We ran r²SCAN on BIr2NiSc [P4/mbm] and found that its rigidity modulus is 99.3 GPa and its Young's modulus is 261 GPa.
We ran r²SCAN on BC2U2 [I4/mmm] and found that its rigidity modulus is 100 GPa and its Young's modulus is 256 GPa.
We ran r²SCAN on In2Y [Imma] and found that its rigidity modulus is 30 GPa and its Young's modulus is 78 GPa.
We ran r²SCAN on Li3O4U [I4/mmm] and found that its rigidity modulus is 69 GPa and its Young's modulus is 170 GPa.
When GeMoSi [P4/nmm] is calculated with r²SCAN, the rigidity modulus is 171 GPa and the Young's modulus is 396 GPa.
When cubic strontium nickel tungstate is calculated with r²SCAN+U, the rigidity modulus is 84 GPa and the Young's modulus is 215 GPa.
When MnMo2Ru4Sn [P4/mmm] is calculated with r²SCAN, the rigidity modulus is 84 GPa and the Young's modulus is 224 GPa.
When O42Pb25 [Cm] (non-spin-polarized) is calculated with r²SCAN+rVV10, the rigidity modulus is 16.9 GPa and the Young's modulus is 41.3 GPa.
When BNiV [P-62m] is calculated with r²SCAN, the rigidity modulus is 161 GPa and the Young's modulus is 404 GPa.
When NdRu2Si2 [I4/mmm] is calculated with r²SCAN, the rigidity modulus is 87.2 GPa and the Young's modulus is 217 GPa.
When low-temperature clinopyroxene LiO6Si2V is calculated with r²SCAN+U, the rigidity modulus is 75 GPa and the Young's modulus is 182 GPa.
When CsInO2 [R-3m] is calculated with r²SCAN+rVV10, the rigidity modulus is 48 GPa and the Young's modulus is 125 GPa.
When Al2Lu4O [I4/mmm] is calculated with r²SCAN, the rigidity modulus is 45 GPa and the Young's modulus is 113 GPa.
When LiLuSi [P-62m] is calculated with r²SCAN, the rigidity modulus is 57 GPa and the Young's modulus is 134 GPa.
We ran r²SCAN on Ga3LaNi [I4mm] and found that its rigidity modulus is 48.2 GPa and its Young's modulus is 123 GPa.
We ran r²SCAN on Th7C3O2 [Immm] and found that its rigidity modulus is 48 GPa and its Young's modulus is 121 GPa.
We ran r²SCAN on Gd2CSe [R-3m] and found that its rigidity modulus is 67 GPa and its Young's modulus is 163 GPa.
When B4LuOs6Y [P6/mmm] is calculated with r²SCAN, the rigidity modulus is 134 GPa and the Young's modulus is 345 GPa.
When Ge4Ir4KSr [P4/mmm] (non-spin-polarized) is calculated with r²SCAN, the rigidity modulus is 53 GPa and the Young's modulus is 122 GPa.
When La4O12Ti3 [R-3] is calculated with r²SCAN, the rigidity modulus is 78 GPa and the Young's modulus is 202 GPa.
We ran r²SCAN on NaEuW2O6 [Fm-3m] and found that its rigidity modulus is 94 GPa and its Young's modulus is 248 GPa.
When ZnCo2S4 [Fd-3m] is calculated with r²SCAN, the rigidity modulus is 63 GPa and the Young's modulus is 160 GPa.
When As2Br2HfZr [Pmm2] is calculated with r²SCAN+rVV10, the rigidity modulus is 26 GPa and the Young's modulus is 63 GPa.
When BiGdPd6Pt2 [Amm2] is calculated with r²SCAN, the rigidity modulus is 50 GPa and the Young's modulus is 135 GPa.